Formula & Space group & Method & CIELAB lightness L* & CIELAB a* (+ red, − green) & Yellowness (b*) & CIE 1976 a,b chroma \\
\hline
ScNi₄Pt & F4̄3m, cubic & DFT-r2SCAN & 81 & 1 & 3 & 3 \\
SrIr2Zn5 & Immm & DFT-r2SCAN & 80 & -2 & 0.00 & 2 \\
HfTi₃C₂As₂ & P3m1, trigonal & DFT-r2SCAN & 73 & 1 & 0.00 & 1 \\
HfRh₅As & P4/mmm, tetragonal & DFT-r2SCAN & 78 & 1 & -5 & 5 \\
Li₂AgIn & F4̄3m, cubic & DFT-r2SCAN & 95 & -8 & 25 & 26 \\
orthorhombic dinickel silicide & - & DFT-r2SCAN & 77 & 1 & 5 & 5 \\
ScMg5In2 & Amm2 & DFT-r2SCAN & 85 & 4 & 1 & 4 \\
HfBi₂ & I4/mcm, tetragonal & r2SCAN+rVV10 & 81 & -1 & 2 & 2 \\
Ta2InC & P63/mmc & DFT-r2SCAN & 73 & 0.00 & -2 & 2 \\
Sr₂Ru₂Ga₂C & C2/m, monoclinic & DFT-r2SCAN & 72 & 0.00 & -1 & 1 \\
BaCu₈Zn₄ & I4/mmm, tetragonal & DFT-r2SCAN & 86 & 4 & 8 & 9 \\
Pt₆Cu₅P & C2/m, monoclinic & DFT-r2SCAN & 81 & -1 & 4 & 4 \\